When brannerite-type MnV2O6 (space group C2/m) is calculated with r²SCAN+U (remark: without scattering by spins), the κ<sub>L</sub> along a at 300 K (BTE, r2SCAN+U) is 3.36 W m-1 K-1, the κ<sub>lat</sub>,b (300 K, BTE, r²SCAN+U) is 6.33 W m-1 K-1, the c-axis lattice thermal conductivity at 300 K from the Boltzmann transport equation with r2SCAN+U is 3.15 W m-1 K-1, the largest eigenvalue of κ<sub>lat</sub> (r2SCAN+U, phonon BTE, T = 300 K) is 6.33 W m-1 K-1 and the average lattice thermal conductivity of the isotopically pure crystal at 300 K (BTE, r2SCAN+U) is 4.15 W m-1 K-1.